Ca8LiPd3 in No. 89 by HSE => D(E) averaged from about 0.4 eV below to about 0.4 eV above EF 0.566 states/eV per atom
CoPdAl2 in P4/mmm by r2SCAN+SOC => spin-only saturation magnetization μ₀M_s 0.20 T
GdRuO4 in No. 29 by r²SCAN => maximal altermagnetic spin-splitting energy 0.18 eV, average AM spin splitting 0.025 eV, energy gain of the most stable altermagnetic configuration over the lowest non-altermagnetic one 1.4 meV per magnetic atom
Zr3In2Al in P4/mmm by r2SCAN+SOC => computed bandgap energy 0.00 eV
ZnInGaTe4 in No. 82 by r2SCAN+SOC => relaxation-time-normalized electrical conductivity of the undoped crystal at 600 K 2.9e-05 ×10¹⁸ per Ω m s, relaxation-time-normalized electrical conductivity of the undoped crystal at 900 K 0.0034 ×10¹⁸ per Ω m s
orthorhombic LaYO3 in Pnma, Y 3d core level, reference: yttrium, in space group 194 by r²SCAN => binding energy relative to the valence band maximum 154.23 eV, core-level shift -1.57 eV, initial-state BE shift -3.95 eV, final-state contribution to the CLS 2.38 eV
tetragonal HfO2(100)/TeO3(11-20) interface, coincidence cell 2 by r2SCAN+rVV10 => work of interfacial separation 1.96 J/m2, minimum interfacial distance 1.84 angstrom, interface dipole potential -1.49 eV
Cs2Co(SO4)2·6H2O in No. 14 by r2SCAN+U => V/N 11.7 Å³ per atom
RbLiCrO4 in P31c by r²SCAN (remark: signs depend on the cell's orientation) => SHG coefficient d33 2.72 pm/V, SHG coefficient d11 1.10 pm/V, SHG coefficient d31 -0.94 pm/V
AuCrF6 in No. 148 by r2SCAN+U => single-axis rms displacement u_rms (Au, 0 K) 0.031 angstrom, single-axis rms displacement u_rms (Cr, 0 K) 0.038 angstrom, single-axis rms displacement u_rms (F, 0 K) 0.063 angstrom
Cs2Mg(H2P2O7)2·2H2O in No. 2 by r²SCAN => ΔHf -1.99 eV per atom
GeIrTe in P21/c, holes by HSE06+SOC => Seebeck coefficient α for a doping density of 1e+18/cm³ at 600 K 631 μV/K, Seebeck coefficient α for a doping density of 1e+19/cm³ at 600 K 434 μV/K, Seebeck coefficient α for a doping density of 1e+20/cm³ at 600 K 245 μV/K, Seebeck coefficient α for a doping density of 1e+21/cm³ at 600 K 102 μV/K
FeCr2S4 in No. 12 by GGA-PBEsol => lowest optical-branch frequency at the BZ center (negative for an imaginary mode) 121.2 1/cm
Cu2MnGeSe3Te in No. 8 by PET-OMat-S (machine-learned potential) => lowest optical-branch frequency at the BZ center (negative for an imaginary mode) 50.94 1/cm
C20H14ClN in No. 2 by r2SCAN+rVV10 => elastic constant C24 -0.6 GPa, elastic constant C25 1.0 GPa, elastic constant C26 2.1 GPa, elastic constant C34 4.0 GPa, elastic constant C35 4.0 GPa, elastic constant C36 -0.1 GPa
BaIr2B2 in No. 139, hole transport by r2SCAN+SOC (remark: The undoped crystal's own electrons and holes change the coefficient by 10 μV/K or more up to 10²¹ per cm³ at 300 K, up to 10²¹ at 600 K and up to 10²¹ at 900 K, and the second set's often at heavier doping and lower temperature too. Those values hang on the overlap, and on giving electrons and holes the same relaxation time. r2SCAN can close a real gap. HSE06 gives these bands no gap) => Seebeck coefficient α for a doping density of 1e+18/cm³ at 600 K 10 μV/K, Seebeck coefficient α for a doping density of 1e+19/cm³ at 600 K 10 μV/K, Seebeck coefficient α for a doping density of 1e+20/cm³ at 600 K 10 μV/K, Seebeck coefficient α for a doping density of 1e+21/cm³ at 600 K 9 μV/K